When PdPtSi (C2/m) is calculated with PBEsol, the magnetic moment per formula unit is 0.00 μB. When Gd3BiRu4O14 (R-3m) is calculated with r2SCAN, the magnetic moment is 0.00 μB per formula unit. When V₃Tc₂F₁₄ (P1̄) is calculated with r2SCAN+U, the net magnetic moment is 3.00 μB per formula unit. We ran r2SCAN on LaPdZn₄Ge₂ (P4/mmm) and found that its net magnetic moment is 0.00 μB per formula unit. When NaGd₄MnO₈ (Cmmm) is calculated with PBE+U (remark: another spin order may be lower), the magnetic moment is 32.00 μB/formula unit. When Fe₂CuCo₂NiGa₂ (P4̄m2) is calculated with rev-vdW-DF2 (remark: another spin order may be lower), the magnetic moment per formula unit is 7.09 μB. When HgGaAlSiAs₄ (I4̄) is calculated with r2SCAN, the total magnetic moment per formula unit is 0.00 μB. When Pb(OH)Br (C2/m) is calculated with r2SCAN+rVV10, the net magnetic moment is 0.00 μB per formula unit. We ran r2SCAN+rVV10 on MgZnS₂ (P4̄m2) and found that its M_tot per f.u. is 0.00 Bohr magnetons. When Ti₂VBr₆ (Pnn2) is calculated with r2SCAN+rVV10 (remark: the magnetic order is undecided), the total spin moment is 3.00 μB/formula unit. When MnHgSeTe (P3m1) is calculated with LDA (remark: not the ground state), the magnetic moment is 4.83 μB/formula unit. When disodium trisilicate (Cmc2₁) is calculated with r2SCAN, the total spin moment is 0.00 μB per formula unit.